Calculated properties

When YAuF₆ in No. 128 is calculated with r²SCAN+rVV10, the net magnetic moment is 0.00 μB per formula unit. When In₂SnBi₂ in No. 12 is calculated with r²SCAN+rVV10, the net magnetic moment is 0.00 μB per formula unit. We ran HSE06 on La12Ga20O47Se in P1 and found that its net magnetic moment is 0.00 μB per formula unit. When YAlB4 in P4/mmm is calculated with r2SCAN, the net magnetic moment is 0.00 μB per formula unit. When ScInS₂ in No. 166 is calculated with r²SCAN+rVV10, the net magnetic moment is 0.00 μB per formula unit. We ran r2SCAN on PdCoNi5AgIn4 in Pmm2 (remark: another spin order may be lower) and found that its net magnetic moment is 2.72 μB per formula unit. We ran vdW-DF2 on Co₈B₃C in No. 89 (remark: another spin order may be lower) and found that its net magnetic moment is 9.28 μB per formula unit. When NaLiPd2F6 in R3 is calculated with r2SCAN, the net magnetic moment is 0.00 μB per formula unit.